Compound & Space group & Case & Functional & Remark & Energy of substitution [eV] \\
\hline
Ti5Se4 & I4/m & Pb substituting for Ti (7-fold site), 1 in 15 & hybrid DFT (HSE06) & - & 3.70 \\
O1-nickel(IV) oxide & - & point defect $\mathrm{P_{Ni}}$, 1-in-9 replacement & r2SCAN+D3(BJ) & doubtful & -3.90 \\